{"formula": "Y2ScRu", "sg": "Pnma", "xc": "r2SCAN", "principal EFG component Vzz at the Y site [×10²¹ V/m²]": -5.42, "quadrupole asymmetry parameter for yttrium": 0.90, "principal EFG component Vzz at the Sc site [×10²¹ V/m²]": -2.96, "quadrupole asymmetry parameter for scandium": 0.01, "magnitude of CQ(Sc) [MHz]": 15.7, "highest nuclear quadrupole resonance frequency of scandium [MHz]": 3.37}
{"formula": "ScPd3Al2", "sg": "P4/mmm, No. 123", "xc": "r2SCAN", "3d orbital population per Sc atom (occupied states)": 1.8, "mean energy of the filled scandium 3d states measured from the Fermi level [eV]": -2.14, "4d orbital population per Pd atom (occupied states)": 9.3, "mean energy of the filled palladium 4d states measured from the Fermi level [eV]": -3.97, "3p orbital population per Al atom (occupied states)": 2.2, "mean energy of the filled aluminum 3p states measured from the Fermi level [eV]": -4.15}
{"formula": "Y2CN2O2", "sg": "P-3m1", "case": "+1.5% biaxial strain in the (0001) plane", "xc": "HSE06+BSE", "ground-state direct-exciton binding energy [eV]": 0.694, "589 nm refractive index with excitonic contributions included": 2.051}
{"formula": "CaCrC", "sg": "P4/nmm", "xc": "r2SCAN", "remark": "The state that began with all its spins parallel has moments of quite other sizes, and lies 48 meV per spin above this order in r2SCAN+rVV10, which is far less than in the model. So its spins don't follow the model, and none of these values can be relied on", "Néel temperature [K]": 427, "magnetic ordering temperature in the mean-field approximation [K]": 664, "paramagnetic Curie–Weiss temperature [K]": -219, "width of the magnon spectrum [meV]": 433}
{"formula": "a-Ge-Se-Sb (36 at.% Se and 20 at.% Sb, balance Ge)", "xc": "r2SCAN+rVV10", "remark": "a learned potential made the glass; this method failed its lab check; its conductivities tend to be low", "Allen–Feldman (AF) thermal conductivity at T = 300 K [W m⁻¹ K⁻¹]": 0.187, "thermal diffusivity α at 300 K [mm²/s]": 0.130}
{"formula": "Sr2HgNpO6", "sg": "C2/m, No. 12", "xc": "r2SCAN", "spacing between the uppermost valence band and the next one of like spin [eV]": 0.07}
{"formula": "TlAsSe2", "sg": "R3m", "xc": "HSE06", "ΔHf [eV/atom]": -0.20}
{"formula": "Nb6RhAl", "sg": "Pm-3, No. 200", "xc": "r2SCAN", "bulk modulus B [GPa]": 190}
{"formula": "Ni7InGe2", "sg": "I4/mmm, No. 139", "xc": "r2SCAN", "average Bader volume of Ni [Å³]": 12.5, "average Bader volume of In [Å³]": 14.5, "average Bader volume of Ge [Å³]": 13.6}
{"formula": "CrFe4Cu", "sg": "F-43m, No. 216", "xc": "HSEsol", "mean atomic volume [Å3/atom]": 13.5}
{"formula": "BaAgAsS3", "sg": "C2/m", "case": "(11-1) surface, ending in half a plane of S over As, from the bulk band edges", "xc": "HSE06", "valence band maximum below the vacuum level [eV]": 6.59}
{"formula": "AgGaSiSe4", "sg": "I-4, No. 82", "case": "calculated at 600 K", "xc": "r2SCAN+rVV10", "median MFP of heat-carrying phonons [nm]": 28, "median group speed of heat-conducting phonon modes [km s⁻¹]": 1.8, "median heat-carrier lifetime [ps]": 13}
{"formula": "Cs2MnNp2Se6", "sg": "C2/m, No. 12", "xc": "r2SCAN+rVV10", "magnetic moment per atom [μB/atom]": 0.00}
{"formula": "BiCuW2O8", "sg": "P-1", "xc": "r2SCAN", "remark": "has imaginary modes", "softest phonon mode frequency (negative if unstable) [cm^-1]": -24, "highest phonon frequency ω_max [cm^-1]": 905}
{"formula": "Y2HfSi2", "sg": "P4/mbm, No. 127", "xc": "r2SCAN", "magnitude of ms(Hf) with SOC [μB]": 0.28, "total spin moment (SOC included) [μB per formula unit]": 0.85}
{"formula": "LaAu4Si2", "sg": "Cmmm", "case": "Si 2p3/2 core level", "xc": "HSE06", "binding energy relative to the Fermi level [eV]": 99.60}
{"formula": "Ba2RhTeO6", "sg": "R-3m, No. 166", "xc": "r2SCAN", "electron DOS effective mass [m_e]": 4.3, "Nc at 300 K [cm⁻³]": 2.2e+20, "energy offset of the second conduction band from the first [eV]": 0.11, "hole eff. mass [m_e]": 0.40, "hole DOS mass mdh [m_e]": 0.50, "effective density of states in the valence band at 300 K [cm⁻³]": 8.9e+18}
{"formula": "Nb7B4C4", "sg": "Immm, No. 71", "xc": "r2SCAN", "stiffness matrix element C44 [GPa]": 182, "stiffness matrix element C55 [GPa]": 170, "stiffness matrix element C66 [GPa]": 268}
{"formula": "Mg2C", "sg": "Fm-3m", "case": "interstitial Si", "xc": "r2SCAN, against HSE06's band edges", "depth of the donor charge transition level from the CBM [eV]": 0.13, "EA − EV [eV]": 1.35}
{"formula": "In2V2O7", "sg": "Cm", "xc": "HSE06", "ε_inf": 5.41, "optical refractive index": 2.33, "refractive index anisotropy (Δn)": 0.495, "R (below Eg)": 0.159, "electronic polarizability [Å³ per formula unit]": 20.8}
{"formula": "CaCrO4", "sg": "I4_1/amd, No. 141", "xc": "r2SCAN+U", "computed energy band gap [eV]": 2.60}
{"formula": "Ba3Sc2S6", "sg": "I4/mmm", "case": "electrons", "xc": "HSE06 with spin–orbit coupling", "S (300 K, doping 1e+18 cm⁻³) [μV/K]": -518, "S (300 K, doping 1e+19 cm⁻³) [μV/K]": -319, "S (300 K, doping 1e+20 cm⁻³) [μV/K]": -125, "S (300 K, doping 1e+21 cm⁻³) [μV/K]": -19}
{"formula": "La2CoNi3", "sg": "R-3m, No. 166", "xc": "r2SCAN", "average La Bader charge [e]": 1.10, "average Co Bader charge [e]": -0.45, "average Ni Bader charge [e]": -0.58}
{"formula": "GaAs1−xSbx (x = 0.875)/InxAl1−xAs (x = 0.9375) heterojunction, pseudomorphic on In0.875Ga0.125As(001)", "xc": "HSE06 with spin–orbit coupling", "Ec(In0.9375Al0.0625As) - Ec(GaAs0.125Sb0.875) [eV]": -0.707, "Ev(GaAs0.125Sb0.875) - Ev(In0.9375Al0.0625As) [eV]": 0.559, "computed band gap of GaAs0.125Sb0.875 [eV]": 0.587, "computed band gap of In0.9375Al0.0625As [eV]": 0.440}
{"formula": "Ge2TeSe", "sg": "R3m, No. 160", "xc": "r2SCAN and r2SCAN+rVV10", "ε_inf": 15.7, "ionic permittivity": 7.00, "optical refractive index": 3.97, "refractive index anisotropy (Δn)": 0.423, "R (below Eg)": 0.357, "electronic polarizability [Å³ per formula unit]": 21.3}
{"formula": "Sn3Ge2SiN8", "sg": "R3m, No. 160", "case": "neutral nitrogen vacancy (site 4 of 4), 56 atoms per supercell", "xc": "HSE06", "computed maximum gap around the Fermi energy [eV]": 0.882, "computed energy of the lowest unoccupied state relative to the highest occupied state [eV]": 0.159, "highest spin moment of any atom [μB]": 0.117}
{"formula": "K4Sc3PaS8", "sg": "R-3m, No. 166", "xc": "r2SCAN", "μ_0M_s [T]": 0.052, "spin polarization at EF [%]": 69}
{"formula": "YScO4", "sg": "Cm, No. 8", "case": "under 9 GPa pressure", "xc": "PBEsol", "lowest zone-center optical phonon frequency (negative if imaginary) [cm^-1]": 170.0}
{"formula": "Ca2RhIrZn", "sg": "Imm2, No. 44", "xc": "r2SCAN", "logarithmic derivative of the magnetic moment with respect to volume": 5.31, "bulk modulus −V(∂P/∂V) [GPa]": 81.2}
{"formula": "Co3NiAlGe3", "sg": "R3, No. 146", "xc": "r2SCAN", "Im ε_inter at ħω = 0.5 eV": 41, "Im ε_inter at ħω = 0.75 eV": 41, "Im ε_inter at ħω = 1 eV": 25, "Im ε_inter at ħω = 1.25 eV": 18, "Im ε_inter at ħω = 1.5 eV": 24, "Im ε_inter at ħω = 2 eV": 25}
{"formula": "LaCo2Si", "sg": "Cmcm, No. 63", "xc": "r2SCAN with spin–orbit coupling", "magnetic polarization J (spin only) [T]": 0.06}
{"formula": "La3NiCu3", "sg": "C2/m, No. 12", "xc": "r2SCAN", "3d orbital population per Cu atom (occupied states)": 9.7, "mean energy of the filled copper 3d states measured from the Fermi level [eV]": -3.24}